First-principles data

Q: What does r2SCAN+rVV10 give for Mg₃Cs₂Te₄ [#72]?
A: The unit cell volume (36 atoms) is 1345 Å³.

Task: estimate the r2SCAN result for ZnRh₃Fe₂ [#164].
Answer: unit cell volume (Z = 1) 79.98 Å³

Q: What does GFN1-xTB (tight binding) give for Al₈P₅As₂Sb [#160]?
A: The unit cell volume (hexagonal axes) is 1048 Å³, the number of formula units Z is 3 and the volume per atom is 21.83 Å³.

Task: estimate the r2SCAN result for AlPt₅ [#65].
Answer: unit cell volume 179.2 Å³ and number of atoms in the cell 12

Task: estimate the rVV10 result for VBr₂ [#164].
Answer: unit cell volume 77.28 Å³ and number of formula units Z 1

Q: What does PBE give for AlScLa₂O₆ [#123]?
A: The unit cell volume is 122.8 Å³ and the number of atoms in the cell is 10.

Task: estimate the r2SCAN result for CoPrSb₃ [#57].
Answer: unit cell volume 964.0 Å³, number of formula units Z 8 and volume per atom 24.10 Å³

Task: estimate the r2SCAN+rVV10 result for chalcopyrite MgGeAs₂.
Answer: unit cell volume 390.8 Å³ and number of formula units Z 4

Q: What does WC give for Ag₂MgSiS₄ [#82]?
A: The unit cell volume is 344.1 Å³, the number of atoms in the cell is 16 and the volume per atom is 21.51 Å³.

Q: What does rVV10 give for WSn₃S₆Se₂ [#156]?
A: The unit cell volume is 280.0 Å³ and the number of formula units Z is 1.

Task: estimate the MEAM (force field) result for FeNi [#12].
Answer: unit cell volume (8 atoms) 92.20 Å³ and volume per atom 11.53 Å³

Q: What does r2SCAN give for Ni₂Mg₂H [#64]?
A: The unit cell volume is 230.8 Å³ and the number of formula units Z is 4.

Q: What does r2SCAN give for Pt₂RhTi₃ [#123]?
A: The unit cell volume (6 atoms) is 91.02 Å³.

Q: What does r2SCAN give for Mo₂RuSe₄ [#2]?
A: The unit cell volume (Z = 4) is 608.2 Å³.

Q: What does vdW-DF3-opt2 give for Ni₂SrBa₃H₈ [#38]?
A: The unit cell volume is 449.0 Å³ and the number of formula units Z is 2.

Q: What does r2SCAN give for spinel CdIn2Se4 [Fd-3m]?
A: The unit cell volume (Z = 8) is 1497 Å³.

Task: estimate the r2SCAN result for MnCaSrGeO₆ [#7].
Answer: unit cell volume 214.4 Å³, number of formula units Z 2 and volume per atom 10.72 Å³

Q: What does PBEsol give for beta-W-type InNb₃?
A: The unit cell volume (Z = 2) is 145.4 Å³.

Q: What does r2SCAN+rVV10 give for C₇H₁₁Cl₃O [#2]?
A: The unit cell volume is 466.0 Å³ and the number of atoms in the cell is 44.

Task: estimate the PBE result for TiCr2Si6 [C222].
Answer: unit cell volume 227.9 Å³ and number of atoms in the cell 18

Task: estimate the r2SCAN result for CdNaF₃ [#204].
Answer: unit cell volume (40 atoms) 585.2 Å³ and volume per atom 14.63 Å³

Task: estimate the Stillinger-Weber (force field) result for Zn₅Hg₃S₆Te₂ [#156].
Answer: unit cell volume 382.3 Å³, number of atoms in the cell 16 and volume per atom 23.89 Å³

Task: estimate the HSE06 result for Ir₂WV [#65].
Answer: unit cell volume 113.3 Å³ and number of atoms in the cell 8

Task: estimate the r2SCAN+rVV10 result for Ge₂S₃ [#15].
Answer: unit cell volume (40 atoms) 877.2 Å³ and volume per atom 21.93 Å³

Q: What does r2SCAN give for GaInLi₂Se₄ [#82]?
A: The unit cell volume is 397.1 Å³ and the number of formula units Z is 2.

Task: estimate the r2SCAN+U result for MnAg₆F₁₂ [#148].
Answer: unit cell volume (hexagonal axes) 828.2 Å³, number of atoms in the cell 57 and volume per atom 14.53 Å³

Task: estimate the PET-MAD-S 1.6 (machine-learned potential) result for Nb₄AsP₃ [#5].
Answer: unit cell volume (16 atoms) 262.1 Å³ and volume per atom 16.38 Å³

Task: estimate the r2SCAN result for VK₃O₄ [#198].
Answer: unit cell volume (32 atoms) 565.1 Å³

Q: What does r2SCAN+U give for MoNbMn₂O₆ [#146]?
A: The unit cell volume (hexagonal axes) is 354.6 Å³ and the number of atoms in the cell is 30.

Q: What does MACE-MPA-0 (machine-learned potential) give for HfSr₂H₈ [#12]?
A: The unit cell volume is 276.8 Å³ and the number of formula units Z is 2.

Task: estimate the SevenNet-l3i5 (machine-learned potential) result for D022 Ni₃V.
Answer: unit cell volume 89.19 Å³ and number of atoms in the cell 8

Q: What does r2SCAN+rVV10 give for Hg3As2Se6 [I-43m]?
A: The unit cell volume is 1322 Å³, the number of atoms in the cell is 44 and the volume per atom is 30.05 Å³.